First-principles data

r²SCAN+U predicts that Cr3O8 in Pnnm has a maximum local moment m_max of 1.67 μ_B, a saturation magnetization of 0.15 T and an energy of the lowest non-ferromagnetic order relative to the ferromagnetic state of 6 meV per magnetic atom.
r²SCAN predicts that triclinic Ag2AsO6Ru in #2 has a magnetic moment per atom of 0.00 μ_B/atom.
GGA-PBEsol predicts that FeSi-type GaPt (same cell size and shape as PtAl) has an average nearest-neighbor distance of 2.577 Å and a mean bond length between the Ga site and its 7 nearest neighbours of 2.607 Å.
r²SCAN gives rhombohedral N2ScTi in #166 a minimum ħω_p over polarizations of 5.62 eV, a total solar absorptance of a smooth, flat surface of 46 %, a −Re(ε)/Im(ε) at a wavelength of 633 nm of 0.09, a reflectivity at 633 nm of 25 %, a daylight transmittance at a film thickness of 10 nm of 70 % and a reflectance contrast between polarisations at 633 nm of 7 points.
r²SCAN+U gives cubic CeF6NaRb2 in #225 an average volume per atom of 18.5 Å3/atom.
r²SCAN predicts that Ni2SnGe in Pmmn has a bulk modulus K of 138 GPa.
r²SCAN+rVV10 predicts that CsTaO2Cl2 in P-62m has a magnetic moment per atom of 0.00 μ_B/atom.
GGA-PBE gives the (100) surface of tetragonal Bi5GaIn4 in #119 (film thickness 7.2 Å) a calculated band gap E_g of 0.00 eV.
GGA-PBEsol gives tetragonal GaN3Sc2 in #139 (-3% axial strain in the [001] direction) a longitudinal wave speed c_L in a polycrystal of 8.864 km/s, a transverse acoustic velocity v_T in polycrystalline form of 5.272 km/s and a Debye characteristic temperature from elastic data of 792.6 K.
r²SCAN predicts that orthorhombic B2W3 in #65 (ISPIN = 1) has a formation enthalpy of -0.28 eV per atom.
PET-OMat-S+D3(BJ) (machine-learned potential) predicts that monoclinic AlAsGa4P4 in #8 has a Debye characteristic temperature from elastic data of 413.1 K.
GGA-PBEsol gives tetragonal AlBP2 in #115 a calculated band gap E_g of 0.51 eV.
PET-OMAD-S+D3(BJ) (machine-learned potential) predicts that an ultrathin sheet of hexagonal Al2SSe in #186 (1-layer slab) has a cleavage energy E_cl of 0.43 J/m².
PET-OMAD-S (machine-learned potential) predicts that Ru3OsAl4 in Im-3m has an average volume per atom of 13.2 Å3/atom.
r²SCAN predicts that trigonal Ag2PbS2 in #164 has an electron effective mass m* of 0.18 mₑ.
r²SCAN+rVV10 predicts that Pb3O(BO3)F in Pbcm has a formation enthalpy of -1.90 eV per atom.